Calculated properties

compound & symmetry & case & method & result \\
\hline
Cu4Zr2Te5S & Cm & +1.5% biaxial strain in the (001) plane & hybrid DFT (HSE06) & longest S bond length in the first coordination shell 2.549 Å; strain perpendicular to the (001) plane -1.080 % \\
AgBi3S6 & P-1 & - & DFT (r2SCAN) & longest S bond length in the first coordination shell 3.052 Å \\